* Rb2BaZn2S4 in C2/m: HSE06 hybrid DFT calculated least direct gap 3.10 eV, calculated band gap with spin-orbit coupling 3.05 eV
* BaAlF₅ in C2/c: r2SCAN shifted to the HSE06 gap refractive index at long wavelengths 1.45, electronic permittivity 2.12, refractive index at 589 nm 1.46, birefringence at long wavelengths 0.027, birefringence at 589 nm 0.028, Abbe number 110
* TlSbP₂S₆ in P2₁: r2SCAN+rVV10 with HSE06 band edges p type limit above valence band 0.51 eV
* Ca₃NF₃ in Pm3̄m: r2SCAN+rVV10 shear modulus 58 GPa, Young's modulus 142 GPa